{"compound": "Cd3Zn3SSe5", "space_group": "P3m1", "method": "Stillinger-Weber (force field)", "shear modulus (Hill average) [GPa]": 31.88, "Young's modulus (Hill average) [GPa]": 81.86, "elastic constant C11 [GPa]": 114.1, "elastic constant C12 [GPa]": 45.14, "elastic constant C13 [GPa]": 36.64, "elastic constant C33 [GPa]": 104.6}
{"compound": "Sr2AuP", "space_group": "Fm-3m", "method": "HSE", "net moment [μB per atom]": 0.00}
{"compound": "Al4NP2As", "space_group": "Pm", "method": "GGA-PBEsol", "remark": "without LO-TO splitting", "top optical phonon [cm⁻¹]": 619}
{"compound": "Y2TaReB8", "space_group": "Pmc21", "method": "r²SCAN", "bulk modulus [GPa]": 226}